{"compound": "LiYOSe", "space_group": "R3m, rhombohedral", "method": "DFT (LDA)", "volume of the conventional unit cell (hexagonal axes) [Å³]": 193.5, "number of atoms in the cell": 12}
{"compound": "As2Se", "space_group": "C2/m", "method": "rev-vdW-DF2", "volume of the conventional unit cell [Å³]": 566.9, "number of atoms in the cell": 24, "volume per atom [Å³]": 23.62}
{"compound": "La3As2", "space_group": "R-3m, rhombohedral", "method": "r2SCAN+rVV10", "volume of the conventional unit cell (hexagonal axes, Z = 3) [Å³]": 495.0}
{"compound": "La2Co3NiB4", "space_group": "C222, orthorhombic", "method": "DFT (r2SCAN)", "volume of the conventional unit cell [Å³]": 263.6, "number of formula units Z": 2}